Crystal & Space group & System & Functional & Remark & Result \\
\hline
Ag₃P₁₁ & Cm & - & HSE06+SOC & - & intrinsic σ/τ along the most conductive axis at 900 K 0.0015 ×10¹⁸ per Ω m s; undoped electrical conductivity over relaxation time along the second principal axis at 900 K 0.00093 ×10¹⁸ per Ω m s; smallest eigenvalue of the σ/τ tensor at zero doping and 900 K 0.00065 ×10¹⁸ per Ω m s \\
KPrTe4 & P4/nbm & at 300 K & r2SCAN+rVV10 & - & wavenumber below which modes carry 50% of the heat in a polycrystal with 100 nm grains 39 cm^-1; wavenumber below which modes carry 90% of the heat in a polycrystal with 100 nm grains 84 cm^-1 \\
TaRh₇ & P4/mmm & - & r2SCAN meta-GGA & the magnetic order is undecided & magnetic moment 0.1 μB per atom \\
GaGe₆As & I4̄2m & - & r2SCAN meta-GGA & - & magnetic moment 0.0 μB per atom \\